DFT results

Formula & Space group & System & Theory & Longitudinal (P-wave) modulus fed into AMSET [GPa] \\
\hline
Ba3 In2 S4 Te2 & Imm2 & temperature: 900, bands: hse06, carriers: holes, doping: 19 & strained cells' stresses (r2SCAN) & 51 \\
TlIn3S3 & Pnnm & temperature: 600, bands: hse06, carriers: holes, doping: 19 & strained cells' stresses (r2SCAN+rVV10) & 64 \\
ZnH2 & P42/mnm & temperature: 300, bands: hse06, carriers: electrons, doping: 19 & strained cells' stresses (r2SCAN) & 130 \\
lead-tin yellow type I (Pb₂SnO₄) & P4₂/mbc & - & strained cells' stresses (r2SCAN) & 78 \\
AlSb & F-43m & - & strained cells' stresses (r2SCAN) & 99 \\
SrBiO3 & P21/c & temperature: 300, bands: hse06, carriers: holes, doping: 19 & strained cells' stresses (r2SCAN) & 196 \\
copper(I) borate (Cu₃BO₃) & R-3c & temperature: 600, bands: hse06, carriers: holes, doping: 19 & strained cells' stresses (r2SCAN+U) & 120 \\